trigonal chromium diselenide (CrSe2) (P-3m1) was studied in r2SCAN+rVV10, where its energy above the hull (EAH) equals 43 meV per atom, its cohesive energy equals 3.70 eV atom⁻¹, its DOS at the Fermi level equals 0.49 per eV per atom, its unrenormalised electronic heat capacity coefficient equals 3.48 mJ/(mol K²) and its mass per unit volume equals 5.74 g/cm³.
Within r2SCAN+rVV10, KMo3Te3 (P63/m) is found to have an energy above the hull (EAH) of 0.0 meV per atom, a cohesive energy of 4.35 eV atom⁻¹, a DOS at the Fermi level of 0.12 per eV per atom, an unrenormalised electronic heat capacity coefficient of 2.03 mJ/(mol K²), a mass per unit volume of 6.39 g/cm³ and a formation energy with SOC of -0.566 eV atom⁻¹.
orthorhombic Ti5Nb5Ge6 (Amm2) was studied in r2SCAN meta-GGA, where its energy above the hull (EAH) equals 46 meV per atom, its cohesive energy equals 5.55 eV atom⁻¹, its DOS at the Fermi level equals 0.68 per eV per atom, its unrenormalised electronic heat capacity coefficient equals 25.6 mJ/(mol K²) and its mass per unit volume equals 7.27 g/cm³.
Within r2SCAN meta-GGA, monoclinic SrIn2Sn3 (C2/c) is found to have an energy above the hull (EAH) of 101 meV per atom, a cohesive energy of 2.95 eV atom⁻¹, a DOS at the Fermi level of 0.47 per eV per atom, an unrenormalised electronic heat capacity coefficient of 6.72 mJ/(mol K²), a mass per unit volume of 6.55 g/cm³ and a formation energy with SOC of -0.224 eV atom⁻¹.
Within r2SCAN meta-GGA, Ag3OF (C2/m) is found to have an energy above the hull (EAH) of 62 meV per atom, a cohesive energy of 2.97 eV atom⁻¹, a DOS at the Fermi level of 0.07 per eV per atom, an unrenormalised electronic heat capacity coefficient of 0.80 mJ/(mol K²) and a mass per unit volume of 8.00 g/cm³.
Within r2SCAN meta-GGA, La3Ni6Sb5 (Pmmn) is found to have an energy above the hull (EAH) of 36 meV per atom, a cohesive energy of 4.46 eV atom⁻¹, a DOS at the Fermi level of 0.64 per eV per atom, an unrenormalised electronic heat capacity coefficient of 21.1 mJ/(mol K²), a mass per unit volume of 8.06 g/cm³ and a formation energy with SOC of -0.712 eV atom⁻¹.
cubic Sc6Au2CO (Fm-3m) was studied in r2SCAN meta-GGA, where its energy above the hull (EAH) equals 40 meV per atom, its cohesive energy equals 5.39 eV atom⁻¹, its DOS at the Fermi level equals 1.14 per eV per atom, its unrenormalised electronic heat capacity coefficient equals 26.9 mJ/(mol K²), its mass per unit volume equals 6.68 g/cm³ and its formation energy with SOC equals -1.271 eV atom⁻¹.
orthorhombic Sr2Rh3 (Cmce) was studied in r2SCAN meta-GGA, where its energy above the hull (EAH) equals 8 meV per atom, its cohesive energy equals 4.24 eV atom⁻¹, its DOS at the Fermi level equals 0.66 per eV per atom, its unrenormalised electronic heat capacity coefficient equals 7.70 mJ/(mol K²) and its mass per unit volume equals 7.16 g/cm³.
orthorhombic CuNiS2 (Pmn21) was studied in r2SCAN meta-GGA, where its energy above the hull (EAH) equals 15 meV per atom, its cohesive energy equals 3.99 eV atom⁻¹, its DOS at the Fermi level equals 0.37 per eV per atom, its unrenormalised electronic heat capacity coefficient equals 3.44 mJ/(mol K²) and its mass per unit volume equals 5.10 g/cm³.
Within r2SCAN meta-GGA, Ta8WMo2 (C2/m) is found to have an energy above the hull (EAH) of 7 meV per atom, a cohesive energy of 7.64 eV atom⁻¹, a DOS at the Fermi level of 0.82 per eV per atom, an unrenormalised electronic heat capacity coefficient of 21.3 mJ/(mol K²), a mass per unit volume of 15.9 g/cm³ and a formation energy with SOC of -0.108 eV atom⁻¹.
tetragonal Ti2CrIr2AuAl2 (P-4m2) was studied in r2SCAN meta-GGA, where its energy above the hull (EAH) equals 74 meV per atom, its cohesive energy equals 5.41 eV atom⁻¹, its DOS at the Fermi level equals 0.47 per eV per atom, its unrenormalised electronic heat capacity coefficient equals 8.80 mJ/(mol K²), its mass per unit volume equals 11.19 g/cm³ and its formation energy with SOC equals -0.697 eV atom⁻¹.
tetragonal Ba2Ga3Al4Ge (P-4m2) was studied in r2SCAN meta-GGA, where its energy above the hull (EAH) equals 38 meV per atom, its cohesive energy equals 3.50 eV atom⁻¹, its DOS at the Fermi level equals 0.22 per eV per atom, its unrenormalised electronic heat capacity coefficient equals 5.2 mJ/(mol K²) and its mass per unit volume equals 4.85 g/cm³.